Calculated properties

Compound, Space group, Method, Remark, Result
YAuSSe, Cmm2, r²SCAN, -, conventional cell volume 365.6 Å³; number of atoms in the cell 16
post-perovskite MnGeO3, -, r²SCAN, not the ground state, conventional cell volume (Z = 4) 193.4 Å³
Ba4RhAsCl2, P2/m, GGA-PBEsol, -, conventional cell volume 267.5 Å³; number of formula units Z 1; volume per atom 33.43 Å³
EuMg2Sb2, P-3m1, PBE0, -, conventional cell volume (Z = 1) 149.2 Å³
Ba5ZnIn2, Pbam, GGA-PBEsol, -, conventional cell volume (16 atoms) 620.1 Å³
AuCu3-type YSn3, -, SevenNet-l3i5 (machine-learned potential), -, conventional cell volume (4 atoms) 105.5 Å³; volume per atom 26.38 Å³
Cd2ZnS2Se, Imm2, PET-MAD-S 1.6 (machine-learned potential), -, conventional cell volume 292.2 Å³; number of atoms in the cell 12
Ti6RhSe2, P-62m, r²SCAN, -, conventional cell volume (Z = 1) 144.5 Å³; volume per atom 16.05 Å³
CeCo2Si2, I4/mmm, r2SCAN+rVV10, -, conventional cell volume 148.1 Å³; number of formula units Z 2
Au5Cu4, I4/mmm, SevenNet-0 (machine-learned potential), -, conventional cell volume 277.7 Å³; number of formula units Z 2
CsNb5W4Si18N36, P-6, r²SCAN, -, conventional cell volume 870.4 Å³; number of atoms in the cell 64; volume per atom 13.60 Å³
Ba2Ca2Ag4AsP3, Cm, GGA-PBEsol, -, conventional cell volume 547.1 Å³; number of formula units Z 2; volume per atom 22.79 Å³
Bi4S3Te3, Cm, PBE+D3(BJ), -, conventional cell volume 585.3 Å³; number of formula units Z 2; volume per atom 29.26 Å³
PdCo8, I4/mmm, r2SCAN+rVV10, -, conventional cell volume 202.0 Å³; number of formula units Z 2; volume per atom 11.22 Å³
Ba2CaZnC4O12, Pm, r²SCAN, -, conventional cell volume 252.6 Å³; number of atoms in the cell 20
ZrSi5Ge6, P3m1, GGA-PBEsol, -, conventional cell volume (12 atoms) 275.5 Å³